compound & symmetry & method & result \\
\hline
orthorhombic Al$_{2}$GaAs$_{3}$ & Imm2 & DFT (PBE) & unit cell volume (Z = 2) 284.6 Å³ \\
rhombohedral Tl$_{2}$ZrB$_{2}$O$_{6}$ & R-3m & DFT (r2SCAN) & unit cell volume (hexagonal axes) 476.5 Å³; number of formula units Z 3; volume per atom 14.44 Å³ \\
cubic SnHf & P2$_{1}$3 & DFT (r2SCAN) & unit cell volume (Z = 4) 179.7 Å³; volume per atom 22.46 Å³ \\
LaPtZn3 & Cmcm & DFT (r2SCAN) & unit cell volume (Z = 4) 388.6 Å³ \\
orthorhombic ZnCdSeS & Pna2$_{1}$ & r2SCAN+rVV10 & unit cell volume 376.6 Å³; number of formula units Z 4 \\
rhombohedral PtCaO$_{3}$ & R-3 & r2SCAN+rVV10 & unit cell volume (hexagonal axes, 30 atoms) 378.3 Å³ \\
orthorhombic Ir$_{3}$Ni$_{3}$Cr$_{2}$ & Fmmm & DFT (PBEsol) & unit cell volume 389.5 Å³; number of atoms in the cell 32 \\
orthorhombic TiAgNaRb$_{2}$Se$_{4}$ & C222 & DFT (r2SCAN) & unit cell volume (18 atoms) 569.6 Å³; volume per atom 31.65 Å³ \\
hexagonal Ni$_{3}$Pd$_{3}$GeSi$_{2}$ & P-6 & PET-OMat-S (machine-learned potential) & unit cell volume 117.6 Å³; number of atoms in the cell 9 \\
orthorhombic HgIBr (mercury(II) bromide iodide) & Pmmn & rev-vdW-DF2 & unit cell volume 221.0 Å³; number of atoms in the cell 6 \\
trigonal Al$_{4}$B$_{4}$P$_{5}$As$_{3}$ & P3m1 & WC & unit cell volume (Z = 1) 268.8 Å³; volume per atom 16.80 Å³ \\
cubic Ta$_{4}$GeC$_{3}$ & P-43m & r2SCAN+rVV10 & unit cell volume 128.8 Å³; number of atoms in the cell 8 \\
orthorhombic Pd$_{4}$V$_{3}$Ta & Pmm2 & DFT (r2SCAN) & unit cell volume (8 atoms) 118.2 Å³ \\
tetragonal AlRh$_{4}$Mg$_{2}$Si & P4/mmm & hybrid DFT (HSE06) & unit cell volume (Z = 1) 106.6 Å³ \\
In5SbAlN7 & R3m & DFT (PBEsol) & unit cell volume (hexagonal axes) 518.4 Å³; number of formula units Z 3 \\
triclinic Mn$_{2}$TiV$_{3}$P$_{6}$O$_{24}$ & P1 & r2SCAN+U & unit cell volume 441.7 Å³; number of formula units Z 1 \\
CsRb3H4 & Pm-3m & DFT (PBEsol) & unit cell volume 219.5 Å³; number of formula units Z 1; volume per atom 27.43 Å³ \\
trigonal ordered Ga$_{0.5}$Al$_{0.5}$Sb & P3m1 & DFT (PBEsol) & unit cell volume (4 atoms) 115.4 Å³ \\
rhombohedral Pb$_{3}$WS$_{4}$Se$_{4}$ & R3m & DFT (PBEsol) & unit cell volume (hexagonal axes) 1081 Å³; number of atoms in the cell 36 \\
rhombohedral SrBaPBr & R3m & DFT (r2SCAN) & unit cell volume (hexagonal axes, 12 atoms) 416.6 Å³ \\
cubic InCuNiHf & F-43m & PET-OMat-S (machine-learned potential) & unit cell volume 252.9 Å³; number of formula units Z 4 \\
hexagonal FePd (iron palladium) & P6$_{3}$/mmc & DFT (PBEsol) & unit cell volume (Z = 2) 52.98 Å³ \\
monoclinic Cr$_{3}$Te$_{4}$ & - & DFT (PBEsol) & unit cell volume 322.6 Å³; number of atoms in the cell 14; volume per atom 23.04 Å³ \\
monoclinic Cd$_{2}$ZnIr$_{3}$Sr$_{6}$ & Cm & DFT (r2SCAN) & unit cell volume 837.6 Å³; number of formula units Z 2 \\